Ba3PtAu8 in R-3m by r2SCAN meta-GGA => formation energy per atom -0.6 eV atom⁻¹
LiVS2 in R3m by r2SCAN meta-GGA => formation energy per atom -1.3 eV atom⁻¹